Compound & Symmetry & Theory & Result \\
\hline
MoRh2Ga & I4/mmm & MACE-MPA-0 (machine-learned potential) & unit cell volume (Z = 2) 115.4 Å³ \\
Ge3Si & P-4m2 & GFN1-xTB (tight binding) & unit cell volume 189.8 Å³; number of formula units Z 2 \\
CrMoTi2 & Cmmm & DFT-r2SCAN & unit cell volume (Z = 2) 126.2 Å³ \\
CuPd4Ni & P-3m1 & DFT-r2SCAN & unit cell volume (6 atoms) 83.16 Å³ \\